{"formula": "SrCoO₂F", "sg": "No. 62", "xc": "r²SCAN+U", "calculated minimum direct energy gap [eV]": 2.93}
{"formula": "ordered Zn₀.₅Cd₀.₅Se", "sg": "No. 123", "xc": "PET-OMat-S (machine-learned potential)", "lowest q = 0 optical phonon frequency ν_opt (minus sign if imaginary) [cm-1]": -78.96}